Compound	Space group	Functional	Result
Zn4CdS3Te2	P1	PBEsol	unit cell volume 233.5 Å³; number of atoms in the cell 10
Y4Si7	Pmm2, orthorhombic	r2SCAN	volume of the unit cell 221.2 Å³; number of atoms in the cell 11
Al4BN4Sb	R3m, rhombohedral	MACE-MPA-0 (machine-learned potential)	conventional cell volume (hexagonal axes) 364.6 Å³; number of atoms in the cell 30
Zn2Ca3P4	C2/m, monoclinic	SevenNet-0 (machine-learned potential)	cell volume (Z = 2) 372.4 Å³
half-Heusler SnPtTi	F-43m, cubic	r2SCAN	cell volume (Z = 4) 237.0 Å³
yttrium monotelluride	P6_3/mmc, hexagonal	r2SCAN+rVV10	unit cell volume 117.2 Å³; number of atoms in the cell 4
merenskyite (palladium ditelluride)	-	PBE+D3	cell volume (Z = 1) 71.55 Å³; volume per atom 23.85 Å³
ZnEr2S4	Fd-3m, cubic	r2SCAN+rVV10	unit cell volume (56 atoms) 1273 Å³
wurtzite InP	P63mc	r2SCAN	unit cell volume 102.9 Å³; number of formula units Z 2
SnHfO4	P-4m2, tetragonal	PBE	conventional cell volume 70.04 Å³; number of atoms in the cell 6
NbCa3O5	P2_1/c, monoclinic	r2SCAN	volume of the conventional unit cell 470.9 Å³; number of formula units Z 4
Cs3H2F	I4/mmm, tetragonal	LDA	unit cell volume 318.9 Å³; number of formula units Z 2
B3 beryllium sulfide	-	r2SCAN	conventional cell volume (8 atoms) 115.9 Å³; volume per atom 14.49 Å³
wurtzite indium antimonide	P6_3mc, hexagonal	PBE	cell volume V 146.1 Å³; number of formula units Z 2; volume per atom 36.53 Å³
Ba2PtO4	Pbam	vdW-DF-cx	unit cell volume 223.2 Å³; number of formula units Z 2; volume per atom 15.94 Å³
TcSn2La12BaO24	R-3, rhombohedral	r2SCAN	volume of the unit cell (hexagonal axes) 2063 Å³; number of formula units Z 3
Co6PdRu	Pmm2	PBEsol	volume of the conventional unit cell (8 atoms) 91.39 Å³
AgZr	R-3m, rhombohedral	PET-MAD-S 1.6 (machine-learned potential)	unit cell volume (hexagonal axes) 122.5 Å³; number of formula units Z 3
HgCu2Au	I-4m2, tetragonal	PET-MAD-S 1.6 (machine-learned potential)	unit-cell volume (8 atoms) 123.4 Å³; volume per atom 15.42 Å³
Co9Rh2Ir	P-62m, hexagonal	revPBE	cell volume V (12 atoms) 146.9 Å³
Ga3RuMg2	R-3m, rhombohedral	r2SCAN	unit cell volume (hexagonal axes, Z = 3) 294.8 Å³
ZnCuAgSiSe4	I-4, tetragonal	PET-OMat-S (machine-learned potential)	unit cell volume 373.6 Å³; number of formula units Z 2
BSe	R3m	rev-vdW-DF2	volume of the conventional unit cell (hexagonal axes) 194.7 Å³; number of atoms in the cell 12
Zr3C2	R-3m, rhombohedral	r2SCAN	cell volume (hexagonal axes, Z = 3) 235.8 Å³